Calculated properties

With HSE06, we obtain for MnFePtNi (space group Imm2) (remark: doubtful: it relaxed to a cell whose proportions differ from the given one's by over 8%) a magnetization M of 0.0 μB/atom.
With revTPSS, we obtain for hexagonal Ir₆MoNb (space group P-6m2) (+1.6% strain applied along the [1-100] axis) (remark: doubtful: the average over energy may be far from the value at the Fermi level itself, and can even change the other way) an average DOS within approximately ±0.2 eV of the Fermi level of 0.491 states/eV per atom.